DFT results

We ran r²SCAN+D3(BJ) on a neutral P vacancy (site 2 of 4) in Ga6P4AsSb (Pm) (24-atom cell, from the pure elements) (remark: doubtful: it includes the strain energy of another functional's geometry) and found that its E_form is 3.40 eV.

We ran r²SCAN+rVV10 on a (10-1) slab of ZrSe₃ (#11) (Se termination above 2 Se) and found that its isotropic part of the surface stress tensor (positive for tension) is 0.2 N/m.